First-principles data

We ran DFT (r2SCAN) on ordered Li$_2$Ge$_{1.5}$Si$_{0.5}$O$_5$ (P1) and found that its V$_{zz}$(Si) is -3.75 ×10²¹ V/m² and its η$_Q$(Si) is 0.29.
When MgZn2S3 (I-4m2) (+0.75% shear strain between [001] and [110]) is calculated with DFT (PBEsol), the calculated band gap is 2.38 eV.
We ran r²SCAN+rVV10 on trigonal MgBr$_2$(0001) on rhombohedral Bi$_2$Te$_3$(0001) and found that its ideal work of separation (W$_{sep}$) is 0.177 J/m2, its minimum distance across the interface d$_{min}$ is 3.79 Å and its interface dipole Δ is -0.0430 eV.
When GaMn$_8$Nb$_3$ (R3m) is calculated with DFT (r2SCAN), the single-crystal elastic constant C11 is 188 GPa, the single-crystal elastic constant C12 is 21.0 GPa, the single-crystal elastic constant C13 is 40.8 GPa, the single-crystal elastic constant C33 is 212 GPa, the single-crystal elastic constant C44 is 74.4 GPa and the single-crystal elastic constant C14 is -8.0 GPa.
When BeSO$_4$ (beryllium sulphate) (I-4) is calculated with DFT (r2SCAN), the single-crystal elastic constant C11 is 88.9 GPa, the single-crystal elastic constant C12 is -21.9 GPa, the single-crystal elastic constant C13 is 29.8 GPa, the single-crystal elastic constant C33 is 103 GPa, the single-crystal elastic constant C44 is 39.4 GPa and the single-crystal elastic constant C66 is 35.4 GPa.
We ran hybrid DFT (HSE06) on PbHf2N (P6_3/mmc, hexagonal) (remark: without LO-TO splitting) and found that its highest Γ-point phonon frequency is 525 cm-1.
We ran DFT (r2SCAN) on MgCo$_2$S$_4$ (magnesium cobalt sulfide) (Fd-3m) and found that its enthalpy of formation is -0.78 eV atom⁻¹.
We ran DFT (r2SCAN) on CGeZr$_2$ MAX phase and found that its ε$_1$ at 633 nm is 3.4 and its dielectric loss factor ε″ at 633 nm wavelength is 21.